Ba$_{2}$NiPdIn$_{4}$ (space group Amm2) by r²SCAN => σ$_{abs}$/V for a small spherical nanoparticle in water at λ = 400–700 nm 21 μm²/μm³, σ$_{abs}$/V for a small spherical nanoparticle in water at λ = 700–1350 nm 7.3 μm²/μm³
CaCu$_{4}$Au$_{8}$ (space group I4/mmm) by r²SCAN => σ$_{abs}$/V for a small spherical nanoparticle in water at λ = 400–700 nm 25 μm²/μm³, σ$_{abs}$/V for a small spherical nanoparticle in water at λ = 700–1350 nm 2.6 μm²/μm³
Hf$_{3}$Ru$_{2}$Cu (space group P4/mmm) by r²SCAN => σ$_{abs}$/V for a small spherical nanoparticle in water at λ = 400–700 nm 14 μm²/μm³, σ$_{abs}$/V for a small spherical nanoparticle in water at λ = 700–1350 nm 4.7 μm²/μm³
Ti$_{5}$Al$_{2}$C$_{3}$ MAX phase by r²SCAN => σ$_{abs}$/V for a small spherical nanoparticle in water at λ = 400–700 nm 12 μm²/μm³, σ$_{abs}$/V for a small spherical nanoparticle in water at λ = 700–1350 nm 6.2 μm²/μm³
neodymium monosulfide (NdS) (space group Fm$\bar{3}$m) by r²SCAN => σ$_{abs}$/V for a small spherical nanoparticle in water at λ = 400–700 nm 64 μm²/μm³, σ$_{abs}$/V for a small spherical nanoparticle in water at λ = 700–1350 nm 2.1 μm²/μm³
LaAg3In2 (space group C2/m) by r²SCAN => σ$_{abs}$/V for a small spherical nanoparticle in water at λ = 400–700 nm 17 μm²/μm³, σ$_{abs}$/V for a small spherical nanoparticle in water at λ = 700–1350 nm 4.3 μm²/μm³
HfAg$_{5}$ (space group C2/m) by r²SCAN => σ$_{abs}$/V for a small spherical nanoparticle in water at λ = 400–700 nm 18 μm²/μm³, σ$_{abs}$/V for a small spherical nanoparticle in water at λ = 700–1350 nm 6.3 μm²/μm³
RhPt (space group C2/m) by r²SCAN => σ$_{abs}$/V for a small spherical nanoparticle in water at λ = 400–700 nm 7.7 μm²/μm³, σ$_{abs}$/V for a small spherical nanoparticle in water at λ = 700–1350 nm 1.5 μm²/μm³